crystal & symmetry & theory & remark & result \\
\hline
sodium zinc germanide (NaZnGe) & P4/nmm, No. 129 & PBEsol & - & unit-cell volume 119.2 Å³; number of formula units Z 2; volume per atom 19.87 Å³ \\
lanthanum scandium indium nitride (La$_5$ScIn$_2$N$_2$) & I4/mmm, No. 139 & PBEsol & - & unit-cell volume (20 atoms) 489.7 Å³; volume per atom 24.48 Å³ \\
potassium mercury antimonide (KHgSb) & P6$_3$/mmc, No. 194 & rVV10 & - & unit-cell volume (Z = 2) 208.3 Å³ \\
strontium nickel germanide (SrNiGe$_3$) & Fmm2, No. 42 & PBEsol & - & unit-cell volume (20 atoms) 371.6 Å³ \\
Y-Pd-Au-Ga compound Y$_2$PdAu$_3$Ga$_4$ & P-4m2, No. 115 & r2SCAN+rVV10 & - & unit-cell volume (Z = 1) 189.7 Å³; volume per atom 18.97 Å³ \\
Cu4TlIn3Te8 & C2 & SevenNet-l3i5 (machine-learned potential) & - & unit-cell volume (32 atoms) 1009 Å³ \\
wurtzite InAs & P63mc & SevenNet-l3i5 (machine-learned potential) & - & unit-cell volume (Z = 2) 118.2 Å³ \\
SiGe$_3$ & P3m1, No. 156 & Tersoff (force field) & - & unit-cell volume 175.4 Å³; number of formula units Z 2; volume per atom 21.93 Å³ \\
K-Tl-Bi compound K$_2$TlBi & P6$_3$mc, No. 186 & PBE & - & unit-cell volume 333.0 Å³; number of atoms in the cell 8 \\
8H-BaMnO$_3$ & P6$_3$/mmc, No. 194 & r2SCAN+U & - & unit-cell volume (Z = 8) 526.0 Å³ \\
C$_9$H$_6$Cu$_3$O$_9$ & P2$_1$/m, No. 11 & r2SCAN+rVV10 & - & unit-cell volume 531.9 Å³; number of atoms in the cell 54 \\
Ga$_5$NAs$_4$ & Imm2, No. 44 & PBEsol & - & unit-cell volume (Z = 2) 398.8 Å³; volume per atom 19.94 Å³ \\
strontium mercury germanide (Sr$_3$Hg$_2$Ge$_2$) & Immm, No. 71 & PBEsol & - & unit-cell volume (14 atoms) 410.6 Å³ \\
tantalum vanadium boride (Ta$_2$VB$_4$) & Immm, No. 71 & PBEsol & - & unit-cell volume 135.8 Å³; number of formula units Z 2 \\
Co-Ni compound CoNi & R-3m, No. 166 & MEAM (force field) & - & unit-cell volume (hexagonal axes) 65.99 Å³; number of atoms in the cell 6; volume per atom 11.00 Å³ \\
Hf-Mn-Co-Sn compound HfMnCoSn & F-43m, No. 216 & LDA & - & unit-cell volume 226.9 Å³; number of formula units Z 4 \\
Ca6ZrO8 & Fm-3m & r2SCAN & - & unit-cell volume (60 atoms) 868.8 Å³; volume per atom 14.48 Å³ \\
tin lead sulfide (SnPb$_5$S$_6$) & P-31m, No. 162 & optPBE-vdW & - & unit-cell volume (12 atoms) 329.3 Å³ \\
NaGaSi$_2$O$_6$ & C2/c, No. 15 & r2SCAN & - & unit-cell volume (40 atoms) 418.0 Å³; volume per atom 10.45 Å³ \\
BSCl & P2$_1$/m, No. 11 & PET-MAD-S 1.6+D3(BJ) (machine-learned potential) & - & unit-cell volume 113.4 Å³; number of atoms in the cell 6 \\
Ba$_2$Te$_2$SeS & P1, No. 1 & PBEsol & - & unit-cell volume (6 atoms) 210.5 Å³ \\
potassium tantalum chloride (KTaCl$_6$) & R-3, No. 148 & r2SCAN+rVV10 & - & unit-cell volume (hexagonal axes, 24 atoms) 627.4 Å³ \\
Sc$_2$In$_2$P$_3$F$_3$ & C2, No. 5 & PET-MAD-S 1.6+D3(BJ) (machine-learned potential) & - & unit-cell volume 401.3 Å³; number of atoms in the cell 20 \\
thallium tin selenide (TlSn$_4$Se$_8$) & R-3m, No. 166 & r2SCAN+rVV10 & - & unit-cell volume (hexagonal axes, Z = 3) 1185 Å³; volume per atom 30.38 Å³ \\
Ni-Ir compound Ni$_2$Ir & P-6m2, No. 187 & HISS & doubtful: the cell isn't fully relaxed & unit-cell volume (Z = 2) 75.90 Å³; volume per atom 12.65 Å³ \\
Ni-Cu-Au compound Ni$_8$CuAu$_2$ & C2/m, No. 12 & PBEsol & - & unit-cell volume 257.3 Å³; number of formula units Z 2 \\
scandium nickel germanide (ScNi$_3$Ge$_2$) & P6$_3$/mmc, No. 194 & r2SCAN & - & unit-cell volume (12 atoms) 166.1 Å³; volume per atom 13.84 Å³ \\
BaPb3Se3S & I4/mmm & SevenNet-0 (machine-learned potential) & - & unit-cell volume (32 atoms) 1001 Å³; volume per atom 31.27 Å³ \\
alpha-B & - & r2SCAN & - & unit-cell volume (hexagonal axes) 259.9 Å³; number of atoms in the cell 36 \\
InAsS$_4$ & I-4, No. 82 & PBEsol & - & unit-cell volume 301.3 Å³; number of atoms in the cell 12; volume per atom 25.10 Å³ \\
Al$_3$BSb$_4$ & Amm2, No. 38 & MACE-MPA-0+D3(BJ) (machine-learned potential) & - & unit-cell volume 419.3 Å³; number of formula units Z 2 \\
strontium copper iron oxide (Sr$_3$CuFe$_2$O$_9$) & P-3m1, No. 164 & r2SCAN+U & - & unit-cell volume (15 atoms) 169.3 Å³ \\